## Tl2US2Br4 (C2/m)
r2SCAN shifted to the HSE06 gap + spin-orbit coupling results
RI (long-wavelength limit): 2.27
electronic dielectric constant: 5.17
index of refraction at 589 nm: 2.47
Δn (long-wavelength limit): 0.203
birefringence value (Δn) at λ = 589 nm: 0.251
optical absorption edge at 1 μm⁻¹ (direct transitions only): 2.33 eV

## K3Pm2TbS6 (C2/m)
r2SCAN+rVV10 shifted to the HSE06 gap results
RI (long-wavelength limit): 2.17
electronic dielectric constant: 4.71
index of refraction at 589 nm: 2.28
Δn (long-wavelength limit): 0.114
birefringence value (Δn) at λ = 589 nm: 0.145
Abbe's number: 14

## Sr3B2N4 (Pm-3m)
r2SCAN shifted to the HSE06 gap results
RI (long-wavelength limit): 1.97
electronic dielectric constant: 3.89
index of refraction at 589 nm: 2.03
Abbe's number: 23
optical absorption edge at 1 μm⁻¹ (direct transitions only): 4.44 eV
calculated onset energy in excess of the band gap Eg: 1.41 eV

## Sr2NiH5 (I4mm)
r2SCAN shifted to the HSE06 gap results
RI (long-wavelength limit): 2.58
electronic dielectric constant: 6.65
index of refraction at 589 nm: 2.16
Δn (long-wavelength limit): 0.209
birefringence value (Δn) at λ = 589 nm: 1.386
optical absorption edge at 1 μm⁻¹ (direct transitions only): 0.96 eV